{"compound": "Na2O2Pd", "space_group": "Immm, No. 71", "system": "S_O, under the most favorable growth conditions for the defect", "method": "r2SCAN with HSE06 band edges", "formation energy at the VBM for charge state 0 [eV]": 3.05, "formation energy at the VBM for charge state -1 [eV]": 6.31, "formation energy at the VBM for charge state -2 [eV]": 10.02}
{"compound": "BaCa5Te6", "space_group": "C2/m, No. 12", "system": "Ca_i, under the most favorable growth conditions for the defect", "method": "r2SCAN+rVV10 with HSE06 band edges", "remark": "further charges may be stable", "formation energy at the VBM for charge state +2 [eV]": -1.07, "formation energy at the VBM for charge state +1 [eV]": 1.05, "formation energy at the VBM for charge state 0 [eV]": 3.27}
{"compound": "rutile TiO2", "space_group": "P42/mnm", "system": "Ag on Ti's site, in the growth that favours it most", "method": "r2SCAN with HSE06 band edges", "formation energy at the VBM for charge state -1 [eV]": 4.64, "formation energy at the VBM for charge state -2 [eV]": 6.08, "formation energy at the VBM for charge state -3 [eV]": 7.94}
{"compound": "Cu2S2Se2SiZn", "space_group": "C2, No. 5", "system": "S_Se, under the most favorable growth conditions for the defect", "method": "r2SCAN with HSE06 band edges", "formation energy at the VBM for charge state 0 [eV]": 0.03}
{"compound": "As2O7Ti", "space_group": "C2/c, No. 15", "system": "V_O, Wyckoff position 8f (0.24, 0.01, 0.92), at the chemical potential limit most favorable to the defect", "method": "r2SCAN with HSE06 band edges", "remark": "further charges may be stable", "formation energy at the VBM for charge state +2 [eV]": -3.92, "formation energy at the VBM for charge state +1 [eV]": -0.90, "formation energy at the VBM for charge state 0 [eV]": 0.52}
{"compound": "Cs2InP2Rb", "space_group": "Ibam, No. 72", "system": "H_i, under the most favorable growth conditions for the defect", "method": "r2SCAN+rVV10 with HSE06 band edges", "formation energy at the VBM for charge state +1 [eV]": -0.07, "formation energy at the VBM for charge state -1 [eV]": 2.19}
{"compound": "CFN2Y", "space_group": "P2_1/m, No. 11", "system": "Y_i, reservoirs: phases into which the host would decompose", "method": "r2SCAN with HSE06 band edges", "formation energy at the VBM for charge state +3 [eV]": -3.02, "formation energy at the VBM for charge state +2 [eV]": -0.20, "formation energy at the VBM for charge state +1 [eV]": 1.99, "formation energy at the VBM for charge state 0 [eV]": 5.44}
{"compound": "MgSe4Zn3", "space_group": "I-42m, No. 121", "system": "Li_Mg, under the most favorable growth conditions for the defect", "method": "r2SCAN with HSE06 band edges", "remark": "further charges may be stable", "formation energy at the VBM for charge state +1 [eV]": 1.07, "formation energy at the VBM for charge state 0 [eV]": 0.97, "formation energy at the VBM for charge state -1 [eV]": 1.36}